an independent-particle absorption spectrum (r²SCAN, shifted to G0W0's gap) run on O7Ta2Th (C2/m, #12), gap: G0W0, wavelength: 589, thickness: 500 finished: computed absorption onset offset E_onset − Eg = 0.66 eV, refractive index at a wavelength of 589 nm = 2.16, birefringence at 589 nm = 0.103
an independent-particle absorption spectrum (r²SCAN, shifted to HSE06's gap) run on Br9K3MgTi (P6_3, #173) finished: computed absorption onset offset E_onset − Eg = 0.14 eV, birefringence at 589 nm = 0.002, refractive index at a wavelength of 589 nm = 2.00